First-principles data

tetragonal ordered Rb₀.₅K₀.₅SrBi (space group P4mm, #99) was studied in r²SCAN+rVV10, where its convex hull distance ΔE_hull equals 44 meV/atom, its E_coh per atom equals 2.63 eV per atom, its ρ equals 4.32 g/cm³ and its ΔE_f with SOC equals -0.826 eV per atom.
monoclinic C₁₇H₁₆N₂O₅ (space group Cc, #9) was studied in r²SCAN+rVV10, where its convex hull distance ΔE_hull equals 329 meV/atom, its E_coh per atom equals 4.95 eV per atom and its ρ equals 1.46 g/cm³.
triclinic C₁₆H₁₂N₂OS (space group P1̄, #2) was studied in r²SCAN+rVV10, where its convex hull distance ΔE_hull equals 235 meV/atom, its E_coh per atom equals 5.23 eV per atom and its ρ equals 1.45 g/cm³.
monoclinic C₄H₁₀SeSn (space group P2₁/c, #14) was studied in r²SCAN+rVV10, where its convex hull distance ΔE_hull equals 240 meV/atom, its E_coh per atom equals 3.79 eV per atom, its ρ equals 2.51 g/cm³ and its ΔE_f with SOC equals -0.021 eV per atom.
Within r²SCAN+rVV10, C7H5CuN3O2 (space group Pnma) is found to have a convex hull distance ΔE_hull of 318 meV/atom, an E_coh per atom of 5.09 eV per atom and a ρ of 2.03 g/cm³.
orthorhombic InZnYSe₃ (space group Pnma, #62) was studied in r²SCAN+rVV10, where its convex hull distance ΔE_hull equals 59 meV/atom, its E_coh per atom equals 4.04 eV per atom and its ρ equals 5.35 g/cm³.
orthorhombic NaGe₃As₃ (space group Pmc2₁, #26) was studied in r²SCAN+rVV10, where its convex hull distance ΔE_hull equals 0.0 meV/atom, its E_coh per atom equals 3.42 eV per atom and its ρ equals 4.57 g/cm³.
Within r²SCAN+U, monoclinic Cr₂Mn₃Ca₂Ba₇O₂₀ (space group C2/m, #12) is found to have a convex hull distance ΔE_hull of 0.0 meV/atom and a ρ of 5.36 g/cm³.
tetragonal Ga₅OsU (space group P4/mmm, #123) was studied in r²SCAN, where its convex hull distance ΔE_hull equals 0.0 meV/atom, its E_coh per atom equals 4.34 eV per atom, its ρ equals 10.13 g/cm³ and its ΔE_f with SOC equals -0.377 eV per atom.
Within r²SCAN, orthorhombic SnIrNp (space group Amm2, #38) is found to have a convex hull distance ΔE_hull of 0.0 meV/atom, an E_coh per atom of 5.67 eV per atom, a ρ of 14.04 g/cm³ and a ΔE_f with SOC of -0.732 eV per atom.
Sr4MnTiO8 (space group Cmmm) was studied in r²SCAN+U, where its convex hull distance ΔE_hull equals 0.0 meV/atom and its ρ equals 5.23 g/cm³.
Within r²SCAN, monoclinic MoBiO₄Cl (space group C2/m, #12) is found to have a convex hull distance ΔE_hull of 8 meV/atom, an E_coh per atom of 4.72 eV per atom, a ρ of 5.10 g/cm³ and a ΔE_f with SOC of -1.704 eV per atom.
Within r²SCAN+rVV10, rhombohedral AcHBrCl (space group R3m, #160) is found to have a convex hull distance ΔE_hull of 9 meV/atom, an E_coh per atom of 4.26 eV per atom, a ρ of 5.46 g/cm³ and a ΔE_f with SOC of -2.014 eV per atom.
rhombohedral InBa₂TlI₆ (space group R3, #146) was studied in r²SCAN+rVV10, where its convex hull distance ΔE_hull equals 96 meV/atom, its E_coh per atom equals 3.23 eV per atom, its ρ equals 4.51 g/cm³ and its ΔE_f with SOC equals -1.380 eV per atom.
Within r²SCAN+rVV10, C28H28N2O4 (space group P-1) is found to have a convex hull distance ΔE_hull of 210 meV/atom, an E_coh per atom of 4.99 eV per atom and a ρ of 1.40 g/cm³.
monoclinic MnLiNaO₃ (space group C2/m, #12) was studied in r²SCAN+U, where its convex hull distance ΔE_hull equals 58 meV/atom and its ρ equals 3.90 g/cm³.